First-principles data

Formula  Symmetry  Functional  Result
rhombohedral Cr<sub>3</sub>AlZn<sub>2</sub>S<sub>8</sub>  R-3m  r²SCAN  rms displacement at 298 K (S, c) 0.076 Å; rms displacement at 298 K (S, perpendicular to c) 0.076 Å
hexagonal In<sub>3</sub>Hg<sub>2</sub>AuLi<sub>3</sub>  P-62m  r²SCAN  electrons per atom (filled shells, Au 5d) 9.6; band centre from the Fermi level (filled shells, Au 5d) -5.06 eV; electrons per atom (filled shells, Hg 5d) 9.9; band centre from the Fermi level (filled shells, Hg 5d) -7.80 eV; electrons per atom (filled shells, In 5s) 1.4; band centre from the Fermi level (filled shells, In 5s) -5.49 eV